Computed values

Task: estimate the DFT (r2SCAN) result for Ba₂MnWO₈ (barium manganese tungsten oxide) (space group I4̄).
Answer: cell volume (24 atoms) 392.2 Å³

Q: What does DFT (r2SCAN) give for SrZn2Ti2O7 (space group Imm2)?
A: The cell volume is 291.8 Å³, the number of formula units Z is 2 and the volume per atom is 12.16 Å³.

Q: What does DFT (r2SCAN) give for SrSnO₂ (strontium tin oxide) (space group Pca2₁)?
A: The cell volume (Z = 4) is 296.8 Å³.

Task: estimate the DFT-PBEsol result for LiCuI₂ (lithium copper iodide) (space group Pmn2₁).
Answer: cell volume 229.5 Å³ and number of atoms in the cell 8

Task: estimate the rVV10 result for ReMo3S8 (space group Imm2).
Answer: cell volume (Z = 2) 443.3 Å³

Task: estimate the DFT (r2SCAN) result for Cu₂O (copper oxide) (space group Pn3̄m).
Answer: cell volume 77.49 Å³, number of atoms in the cell 6 and volume per atom 12.92 Å³

Task: estimate the AM05 result for Pd₃Si₂ (palladium silicide) (space group P6̄m2).
Answer: cell volume (5 atoms) 75.97 Å³ and volume per atom 15.19 Å³

Q: What does MACE-MPA-0 (machine-learned potential) give for BaClI (space group F4̄3m)?
A: The cell volume is 496.5 Å³ and the number of formula units Z is 4.